Calculated properties

crystal  symmetry  method  result
Au<sub>3</sub>Pb  Pmmn, No. 59  DFT-r2SCAN  conventional cell volume 170.3 Å³; number of formula units Z 2
CsLiEu2O4  Cmcm  DFT-r2SCAN  cell volume 513.0 Å³; number of atoms in the cell 32